Task: estimate the r²SCAN result for AgScSbS4 (Imma).
Answer: states at the Fermi level 0.30 per eV per atom

Task: estimate the r²SCAN result for Sr4NiAu (C2/c).
Answer: states at the Fermi level 0.62 per eV per atom

Q: What does r²SCAN give for GaPdZr₆ (Pm3̄, #200)?
A: The states at the Fermi level is 1.14 per eV per atom.

Task: estimate the r²SCAN result for GaSc₄CSb (Cmcm, #63).
Answer: states at the Fermi level 0.095 per eV per atom

Task: estimate the r²SCAN result for antiperovskite AlPr₃C (Pm3̄m, #221).
Answer: states at the Fermi level 0.40 per eV per atom

Task: estimate the r²SCAN result for PtYLa (P4/nmm, #129).
Answer: states at the Fermi level 1.12 per eV per atom

Q: What does r²SCAN give for ScCoGe (Pnma)?
A: The states at the Fermi level is 0.29 per eV per atom.

Q: What does r²SCAN give for GaIrTi₂ (F4̄3m, #216)?
A: The states at the Fermi level is 0.47 per eV per atom.

Task: estimate the r²SCAN result for Au₂PdHf (Pmmn, #59).
Answer: states at the Fermi level 0.39 per eV per atom

Q: What does r²SCAN give for Rh₃ScGe₂ (P6₃/mmc, #194)?
A: The states at the Fermi level is 0.32 per eV per atom.

Task: estimate the r²SCAN+rVV10 result for Tc₂AmO₈ (P3̄m1, #164).
Answer: states at the Fermi level 0.18 per eV per atom

Q: What does r²SCAN give for TiFe14Ge (Cmmm)?
A: The states at the Fermi level is 0.49 per eV per atom.